Calculated properties

Li2CuAs (P63/mmc, no. 194)
functional: PET-OMat-S (machine-learned potential)
volume of the conventional unit cell (Z = 2): 120.0 Å³

B2 iron monoaluminide
functional: DFT (PBEsol)
volume of the conventional unit cell (2 atoms): 23.03 Å³

Zr2TaC2 (C2/c, no. 15)
functional: r²SCAN+D3(BJ)-ATM
volume of the conventional unit cell: 293.4 Å³
number of formula units Z: 4

Zn2SSe (Pmn21)
functional: PET-OMat-S (machine-learned potential)
volume of the conventional unit cell: 175.0 Å³
number of atoms in the cell: 8
volume per atom: 21.87 Å³